According to r2SCAN, AgNi₄Sn (space group F-43m) has a cell volume of 314.5 Å³ and a number of atoms in the cell of 24.
At the PBE level, Hf₂O₁₀Zr₃ (space group I4/mmm) shows a cell volume of 331.6 Å³ and a number of formula units Z of 2.
According to r2SCAN, platinum(II,IV) oxide (space group Pm-3n) has a cell volume (Z = 2) of 176.2 Å³.
At the MACE-MPA-0 (machine-learned potential) level, thortveitite-type indium disilicate shows a cell volume (22 atoms) of 273.7 Å³.
At the r2SCAN level, Cu₆InZn (space group P-6m2) shows a cell volume (Z = 1) of 103.0 Å³ and a volume per atom of 12.88 Å³.
At the rev-vdW-DF2 level, CuFeO₄ (space group Amm2) shows a cell volume (Z = 2) of 116.8 Å³.
At the r2SCAN+U level, F₆KMoTl₂ (space group Fm-3m) shows a cell volume of 742.4 Å³ and a number of atoms in the cell of 40.
At the r2SCAN level, Na2TlInF6 (space group Pc) shows a cell volume of 299.0 Å³ and a number of formula units Z of 2.
At the r2SCAN level, Ru₇Ti (space group Fmm2) shows a cell volume (32 atoms) of 438.5 Å³.
At the HSE06 level, F₆Na₂Pu (space group P-3) shows a cell volume (Z = 2) of 232.2 Å³ and a volume per atom of 12.90 Å³.
At the PBEsol level, Lu₂Na₂O₃S (space group C2) (remark: doubtful: the cell's symmetry or starting geometry may have kept it from a lower structure) shows a cell volume (Z = 2) of 243.4 Å³ and a volume per atom of 15.21 Å³.
According to PET-OMat-S (machine-learned potential), Co₂RuSi₆ (space group P-3m1) has a cell volume (9 atoms) of 122.7 Å³ and a volume per atom of 13.64 Å³.
At the PBEsol level, AuSbSn (space group P-43m) shows a cell volume (Z = 4) of 303.4 Å³.
At the r2SCAN+rVV10 level, C₁₄H₁₂ClIN₂O₄ (space group P-1) shows a cell volume (Z = 2) of 741.9 Å³ and a volume per atom of 10.91 Å³.
According to r2SCAN, Li₄Pu₃Se₈Zr (space group R-3m) has a cell volume (hexagonal axes, Z = 3) of 1125 Å³.
According to PET-OMat-S (machine-learned potential), AsCdPd₅ (space group P4/mmm) has a cell volume (Z = 1) of 116.2 Å³ and a volume per atom of 16.60 Å³.
According to HSEsol, AlGe2Si2As (space group P3m1) has a cell volume (Z = 2) of 258.2 Å³.
At the r2SCAN+rVV10 level, Al₃As₃MgTe (space group P3m1) shows a cell volume (Z = 1) of 189.0 Å³.
At the r2SCAN level, YInO3 (space group Pnma) shows a cell volume of 258.6 Å³ and a number of formula units Z of 4.
According to CAM-B3LYP, PbRuTeO6 (space group P312) has a cell volume of 129.3 Å³ and a number of atoms in the cell of 9.
At the PBEsol level, delafossite CuO₂Rh (space group R-3m) shows a cell volume (hexagonal axes) of 140.6 Å³ and a number of atoms in the cell of 12.
According to PBEsol, Al₅As₂InN₄ (space group Cm) has a cell volume of 350.9 Å³, a number of formula units Z of 2 and a volume per atom of 14.62 Å³.
According to PET-OMAD-S (machine-learned potential), Li4Sr4Bi3Sb (space group I4mm) has a cell volume of 673.8 Å³, a number of atoms in the cell of 24 and a volume per atom of 28.08 Å³.
According to PBE, As₅K₃O₉ (space group P31m) has a cell volume of 366.6 Å³ and a number of formula units Z of 1.
At the r2SCAN+U level, Ca₃Fe₂O₁₂SiZr₂ (space group I4₁/acd) shows a cell volume of 2013 Å³, a number of formula units Z of 8 and a volume per atom of 12.58 Å³.
At the SevenNet-l3i5 (machine-learned potential) level, RuSi (space group P21/c) shows a cell volume of 106.0 Å³ and a number of atoms in the cell of 8.
At the rVV10 level, B₁₁Ba₄FO₂₀ (space group Cmc2₁) shows a cell volume of 1765 Å³, a number of atoms in the cell of 144 and a volume per atom of 12.26 Å³.
At the r2SCAN+rVV10 level, K₄Pu₃S₈Zr (space group R-3m) shows a cell volume (hexagonal axes, 48 atoms) of 1235 Å³.
According to MACE-MPA-0 (machine-learned potential), HfPbRh (space group Pnma) has a cell volume (Z = 4) of 249.2 Å³.
According to PBE, Ca2Bi (space group I4/mmm) has a cell volume of 402.9 Å³ and a number of atoms in the cell of 12.
At the HSEsol level, Ag₇As₁₆BeHgIn₂₃Se₁₆ (space group P1) shows a cell volume (64 atoms) of 1739 Å³.
At the PET-OMAD-S (machine-learned potential) level, Mo₃N₄W (space group P2/m) shows a cell volume (8 atoms) of 78.63 Å³.